DFT results

r²SCAN+rVV10 predicts that 51ZrO2·28BaO·21TiO2 glass (remark: a learned potential made the glass) has a phonon contribution to the entropy at 300 K of 2.59 k_B per atom and an energy of zero-point motion of 63.7 meV/atom.